[HSE06] marinite Li2Mn(SO4)2(0 1 0), top layer O (out of LiO2), then SO, LiO (out of LiO2) and O, from the bulk band edges: surface ionization energy = 8.76 eV
[B3LYP] Eu3Fe5O12 (Ia-3d): elastic constant C33 = 252 GPa, elastic constant C44 = 73.5 GPa, elastic constant C66 = 73.5 GPa; vs experiment: C44 76.2 GPa (garnet)
[r²SCAN] Cu3Hg (P63/mmc): volume = 13.8 Å³ per atom
[HSE06] intermetallic PrPt (Pnma): formation energy = -1.22 eV per atom; vs experiment: PrPt (Cmcm): formation enthalpy -206.9 kJ/mol (298 K, high temperature calorimetry)
[r²SCAN] cobalt nitride Co2N (Cmmm) (remark: With all its spins parallel, the crystal lies 55 meV per spin above this order in r2SCAN, which is far less than in the model. So its spins don't follow the model, and none of these values can be relied on): Neel temperature = 639 K, mean field temperature = 789 K, Curie Weiss temperature = -404 K, magnon bandwidth = 346 meV, fastest magnon speed = 93 km/s
[r²SCAN] gallium aluminum nitride GaAl3N4 (P-43m): field gradient's asymmetry (N) = 0.00, quadrupole coupling size (N) = 0.896 MHz, highest NQR line (N) = 0.672 MHz
[r²SCAN] K4TeO5 (I4): formation energy = -1.60 eV per atom
[HSE06+SOC] In0.1875Ga0.8125Sb/In0.25Al0.75Sb on InAs0.875Sb0.125(001): electron barrier from the first layer into the second = 0.605 eV, hole barrier from the first layer into the second = 0.303 eV, calculated first layer's gap = 0.404 eV, calculated second layer's gap = 1.31 eV
[r²SCAN] intermetallic Ga3Al8 (C2/m): plasma frequency = 10.80 eV, rms Fermi velocity = 14.1 ×10⁵ m/s, resistivity times mean free path = 6.25 ×10⁻¹⁶ Ω m², lowest plasma frequency = 10.50 eV, highest plasma frequency = 11.06 eV, resistivity times mean free path along best axis = 6.01 ×10⁻¹⁶ Ω m²
[r²SCAN] Nb5B2N2 (Cmmm): bulk modulus = 275 GPa
[r²SCAN] GdRu2Ge2 (I4/mmm): reflectance (450 nm) = 41 %, reflectance (550 nm) = 46 %, reflectance (633 nm) = 48 %, reflectance (650 nm) = 48 %
[r²SCAN] platinum scandium oxide PtSc6O12 (R-3): magnetisation = 0.11 T, spin polarisation at Fermi level = -100 %
[r²SCAN] Gd2Zn17 (R-3m): colour CIELAB (L*) = 82, colour CIELAB (a*) = 0.00, colour CIELAB (b*) = -3, colour CIELAB (C*) = 3
[PBEsol] InGe2Sb (I-42d): density of states within about 0.2 eV of the Fermi level = 0.055 states/eV per atom, shear modulus (Hill average) = 25.93 GPa, Young's modulus (Hill average) = 66.13 GPa, elastic constant C11 = 72.79 GPa, elastic constant C12 = 37.94 GPa, elastic constant C13 = 36.80 GPa
[r²SCAN] magnesium tin zinc oxide Mg2SnZnO4 (P2/m): volume = 11.4 Å³ per atom
[r2SCAN+rVV10] Gd2PCl2 (P-3m1): calculated band gap = 0.00 eV